Computed values

* VTiCN [R-3m]: DFT-PBEsol cell volume V (hexagonal axes, 24 atoms) 217.7 Å³
* InPt3 [P6_3/mmc, no. 194]: DFT-r2SCAN unit-cell volume (Z = 2) 130.1 Å³
* Ga3CuCa4 [Pmm2, no. 25]: r2SCAN+rVV10 unit cell volume (Z = 1) 202.0 Å³, volume per atom 25.25 Å³
* K4WO4Te [Cm]: r2SCAN+rVV10 cell volume V (20 atoms) 491.2 Å³
* RhFe3Hf4 [Pmmm, no. 47]: DFT-r2SCAN volume of the unit cell (Z = 1) 128.0 Å³
* AlCu4 [P2_1/m, no. 11]: EAM (force field) conventional cell volume 117.1 Å³, number of atoms in the cell 10
* 6H-A NiBa3Sb2O9: DFT-r2SCAN volume of the unit cell 426.9 Å³, number of atoms in the cell 30
* CaBa3Te4 [Cmmm, no. 65]: DFT-r2SCAN volume of the unit cell 658.8 Å³, number of atoms in the cell 16
* CrSn3P4 [P-3]: r2SCAN+rVV10 volume of the conventional unit cell (64 atoms) 1472 Å³, volume per atom 23.00 Å³
* WMoO4 [P-6m2]: DFT (LDA) conventional cell volume 64.58 Å³, number of formula units Z 1
* AuCuNiSn [Pmm2]: PET-OMat-S (machine-learned potential) unit cell volume (8 atoms) 125.3 Å³
* ZnCs2F4 [I4/mmm, no. 139]: DFT-r2SCAN volume of the conventional unit cell 264.4 Å³, number of formula units Z 2